Computed values

Formula & Symmetry & Functional & Bulk modulus B [GPa] \\
\hline
Ba3Y4O9 & R32 & DFT (r2SCAN) & 110 \\
Lu$_6$As$_2$Sb$_3$Bi & C2/m, #12 & MACE-MPA-0 (machine-learned potential) & 67 \\
Rh$_6$MgGe$_3$P & P$\bar{6}$m2, #187 & DFT (r2SCAN) & 199 \\
GeSiON2 & Cm & DFT (r2SCAN) & 118 \\
SnFeZnO$_4$ & P4$_1$22, #91 & r2SCAN+U & 161 \\
AuRb$_2$I & R3m, #160 & PET-OMat-S (machine-learned potential) & 9 \\
Ga$_6$CuY & P4/mmm, #123 & DFT (r2SCAN) & 86 \\
Cd$_2$CaAs$_2$ & P$\bar{3}$m1, #164 & r2SCAN+rVV10 & 58 \\